| crystal | symmetry | method | result |
|---|---|---|---|
| Ag2SiSe3 | P2_1/c | PBEsol | cell volume (Z = 4) 558.5 Å³ |
| antiperovskite InTi3C | Pm-3m | AM05 | unit cell volume (5 atoms) 74.00 Å³; volume per atom 14.80 Å³ |
| V2NbSi | P4_2/mmc | r2SCAN | conventional cell volume 113.4 Å³; number of atoms in the cell 8; volume per atom 14.18 Å³ |
| GaZnCoMn | I-42m | r2SCAN | unit cell volume (Z = 8) 411.2 Å³ |